Computed values

CuPt-ordered In2AsP
functional: r2SCAN+rVV10 and r2SCAN
centre of the most intense infrared absorption band: 293 1/cm
absolute infrared intensity of the most intense band: 560 km/mol
combined IR intensity of all vibrational modes: 1265 km/mol
highest polar LO phonon frequency: 329 1/cm

Bi2(SeO3)3 (P2_1/c, No. 14), conduction-band electrons
functional: HSE06
max. power factor/τ (T = 300 K): 11 ×10¹⁰ W/(m K² s)

ThCr2Si2-type PrCo2P2
functional: r²SCAN
bulk modulus B0: 112 GPa

TlMnBr2Cl (P4/mmm, No. 123)
functional: r2SCAN+U+rVV10
E above hull: 41 meV atom⁻¹
ρ_calc: 5.44 g/cm3
E_form (SOC): -1.184 eV/atom

P4/mmm NbIr(101) on F-43m AlSb(110)
functional: r2SCAN+rVV10
remark: this method failed a lab check: work of separation
W_sep: 2.20 J/m2

Sc2W3Si4 (P21/c)
functional: r²SCAN
reflectance (λ = 450 nm): 47 %
reflectance (λ = 550 nm): 48 %
reflectance (λ = 633 nm): 53 %
reflectance (λ = 650 nm): 53 %

Lu7YInAl7O24 (P-1)
functional: PBE0
ρ_calc: 8.06 g/cm3
signed distance to the hull of all other phases (positive above): 45 meV atom⁻¹

Co2Si-type dinickel silicide (210) with a nickel monoaluminide (110) overlayer
functional: r2SCAN+rVV10
W_sep: 3.40 J/m2
work of adhesion (limited to the metal's work of cohesion): 3.40 J/m2
contact angle θ: 45 °
interface distance d_int: 1.91 angstrom

K2NaUBr6 (P21/c)
functional: r2SCAN+U
E above hull: 21 meV atom⁻¹
ρ_calc: 3.93 g/cm3

TaNb2VN (P4/mmm, No. 123)
functional: r²SCAN
reflectance (λ = 450 nm): 50 %
reflectance (λ = 550 nm): 57 %
reflectance (λ = 633 nm): 59 %
reflectance (λ = 650 nm): 59 %

CuMg2V2O8 (P2_1/c, No. 14), for T = 600 K
functional: r²SCAN
median mean free path of heat carriers: 23 nm
median group speed of heat-conducting phonon modes: 3.7 km s⁻¹
median heat-carrier lifetime: 4.8 ps

MnInCrO4 (Imma)
functional: r2SCAN+U
average electron effective mass: 0.37 mₑ

Ru2HfGe (Fm-3m, No. 225)
functional: r²SCAN
ρ_calc: 12.57 g/cm3
crystal binding energy relative to isolated atoms: 6.43 eV/atom
density of states at the Fermi level: 0.013 per eV per atom

HgPbP14 (Pnma, No. 62), interstitial hydrogen, at the chemical potential limit most favorable to the defect
functional: r2SCAN with HSE06 band edges
E_form at the VBM (q = +1): 0.27 eV
E_form at the VBM (q = 0): 1.93 eV
E_form at the VBM (q = -1): 3.12 eV

Ti2VO5 (C2/c, No. 15)
functional: r2SCAN+U
Curie-Weiss temperature θCW: 7.5 K

Ga2AlN2P (Imm2, No. 44), (010)-plane biaxial strain: +1%
functional: PET-MAD-S 1.6 (machine-learned potential)
volume: 13.9 A^3/atom

Eu5Cr2O12 (C2/m)
functional: HSE06
calculated direct band gap: 0.50 eV

Ti8AuSn2 (C2/m, No. 12)
functional: r2SCAN + SOC
magnetic anisotropy constant K: 0.57 MJ/m³
MAE: 0.087 meV per magnetic atom

PtVSe5 (Cmcm, No. 63)
functional: r2SCAN+rVV10
ħω_p: 3.21 eV
rms electron group velocity at EF: 6.48 ×10⁵ m/s
λ × ρ0: 32.8 ×10⁻¹⁶ Ω m²
lowest plasma frequency ωp: 0.63 eV
ωp,max: 4.21 eV
product of resistivity and electron mean free path along the most favourable axis: 20.0 ×10⁻¹⁶ Ω m²

Ca2Cu5Si3 (Ibam, No. 72)
functional: r²SCAN
DOS at EF: 0.36 per eV per atom

amorphous Ge19Te81
functional: r2SCAN+rVV10
remark: a learned potential made the glass; this method failed its lab check; its conductivities tend to be low
κAF at 300 K: 0.131 W/m·K
300 K thermal diffusivity: 0.115 mm²/s

Ag2GaAlS4 (I-4, No. 82)
functional: PBEsol
elastic Debye temperature θD: 269.7 K

Ti3Tc2Cd (P4/mmm), (001) surface
functional: r²SCAN
energy of fluorine adsorption with the regularized-restored SCAN (r²SCAN) functional: -2.327 eV

C20H24CuN2O4 (P-1, No. 2)
functional: r2SCAN+rVV10
elastic constant C11: 29.8 GPa
elastic constant C12: 17.4 GPa
elastic constant C13: 13.7 GPa
elastic constant C22: 31.5 GPa
elastic constant C23: 9.4 GPa
elastic constant C33: 32.3 GPa